According to PBE, Fe2Pt3Ni3 (P-4m2) (remark: another spin order may be lower) has a total magnetic moment of 9.54 μB per formula unit.
At the r2SCAN+rVV10 level, CsHgI2Br (No. 25) shows a magnetic moment of 0.00 μB/formula unit.
At the r²SCAN level, orthorhombic zinc monoantimonide (No. 61) shows a magnetic moment of 0.00 μB per formula unit.
At the PBEsol level, MgCu4O5 (No. 166) shows a total spin moment per formula unit of 0.00 μB.
At the PBEsol level, PtGe3O8 (No. 12) shows a magnetic moment of 0.00 μB per formula unit.
According to r2SCAN+U, ZnMnSnF6 (P-31c) has a net magnetic moment of 5.00 μB/formula unit.
According to r2SCANh, ZrTi15O32 (No. 115) has a net magnetic moment of 0.00 μB/formula unit.
According to r²SCAN, ErFe2B2 (No. 139) (remark: 4f moments left out) has a net magnetic moment of 3.22 μB per formula unit.
At the OFR2 level, Co4AlB (I422) (remark: another spin order may be lower) shows a total spin moment per formula unit of 4.90 μB.
At the r2SCAN+rVV10 level, Sn2Te3 (No. 162) shows a total spin moment per formula unit of 0.00 μB.
At the r²SCAN level, YB2C (Pmma) shows a magnetic moment of 0.00 μB/formula unit.
According to r2SCAN+rVV10, C10H7Fe2NO7Se2 (P-1) has a magnetic moment of 0.00 μB/formula unit.
According to PBEsol, Fe2Co2Ni (No. 107) (remark: another spin order may be lower) has a magnetic moment of 9.13 μB per formula unit.
At the r2SCAN+rVV10 level, Cs2LiScBr6 (No. 186) shows a magnetic moment per formula unit of 0.00 μB.
At the r²SCAN level, W7Cr (Im-3m) shows a net magnetic moment of 0.5 μB/formula unit.
At the r²SCAN level, TaW10Mo3As (No. 99) shows a magnetic moment of 0.00 μB/formula unit.